Computed values

Task: estimate the the study of adsorption in HSE06+D4 (starting from r²SCAN's structures) result for the zinc-blende ZnO (110) surface (remark: at this coverage).
Answer: adsorption energy of hydrogen from HSE06 with the D4 dispersion correction 0.45 eV